Calculated properties

crystal & space group & case & method & remark & electron work function [eV] \\
\hline
Zr3O & P-31m, trigonal & (2-1-12) surface & r²SCAN & - & 3.3 \\
NdAg2Ge2 & I4/mmm & (103) surface, ending in Ag over Ge & r²SCAN & - & 4.0 \\
TmFe2Si2 & I4/mmm & (101) surface, ending in Fe over Si & r²SCAN & - & 4.4 \\
CmPt2 & Fd-3m & (111) surface, ending in 3 Pt over Cm & r²SCAN & - & 4.9 \\
LaPdGeP & P4/nmm & (100) surface, 6.2 Å film & r²SCAN+SOC & - & 3.7 \\
Heusler Cu2HfAl & Fm-3m & (100) surface, ending in half a plane of Cu over HfAl & r²SCAN & - & 4.4 \\
Pt2Se3Te & P21/m, monoclinic & nanosheet, thickness of 3 layers & HSE06+D3(BJ) & doubtful: this k-mesh is coarse for a metal & 5.0 \\
V8GaC4 & C2/m, monoclinic & (31-1) surface & r²SCAN & - & 4.1 \\
Ti4CoBi2 & I4/mcm, tetragonal & (101) surface, t_film = 10.9 Å & HSEsol & - & 3.8 \\
LaTiGe3 & P63/mmc & (10-12) surface & r²SCAN & - & 3.9 \\
Zr2VMo3 & R-3m, rhombohedral & (0001) surface, terminated by 3 Mo over Zr & r²SCAN & - & 4.6 \\
Fe6Ga2B & P-62m, hexagonal & (10-10) surface & r²SCAN & - & 4.6 \\
Co7Al12 & P-1, triclinic & (010) surface, terminated by Al over CoAl & r²SCAN & - & 4.5 \\
Co4Al3Si & P4/mmm, tetragonal & (001) surface, terminated by Al over Co, Al and Co & r²SCAN & - & 3.7 \\
Fe7Sn8 & P2/m & (10-1) surface, ending in half a plane of Fe over Sn & r²SCAN & - & 4.4 \\
Rh2CoCu2Al5 & Amm2, orthorhombic & (010) surface, t_film = 4.2 Å & HSE & doubtful & 4.7 \\
Hf2CrIn & P4/mmm, tetragonal & (110) surface, t_film = 11.5 Å & GGA-PBEsol & - & 4.4 \\
YZrAs & P4/nmm & (100) surface, 10.2 Å film & HSE & - & 3.6 \\
Sc2C3 & I4/mmm, tetragonal & (112) surface & r²SCAN & - & 3.1 \\
pyrite-type SiP2 & Pa-3 & (100) surface & r²SCAN & - & 5.1 \\
NiSi & - & (001) slab, t ≈ 11 Å, outermost Ni atoms replaced with Ir & r²SCAN & - & 4.7 \\
half-Heusler TbNiSb & - & (100) surface, terminated by a half-occupied layer of Ni over TbSb & r²SCAN & - & 3.4 \\
LiIrAl2 & Fm-3m, cubic & (110) surface & r²SCAN & - & 4.3 \\
Mn2Ge & P63/mmc, hexagonal & (10-10) surface, t_film = 7.1 Å & HSE & doubtful & 3.9 \\